tetragonal Mg2ZnWN4 (I-42m) by r2SCAN => vibrational contribution to the entropy at 50 K 7.2 J/(mol K), vibrational contribution to the entropy at 100 K 32.0 J/(mol K), vibrational contribution to the entropy at 200 K 88.0 J/(mol K), vibrational contribution to the entropy at 298 K 138.4 J/(mol K), vibrational contribution to the entropy at 600 K 253.6 J/(mol K), vibrational contribution to the entropy at 1000 K 349.6 J/(mol K)